Compound & Symmetry & Theory & Formation energy from the elements [eV per atom] \\
\hline
Sr2Ca3O5 & R-3m & r2SCAN meta-GGA & -3.10 \\
LiSb2(PO4)3 & P2_1/c, monoclinic & r2SCAN+rVV10 & -2.13 \\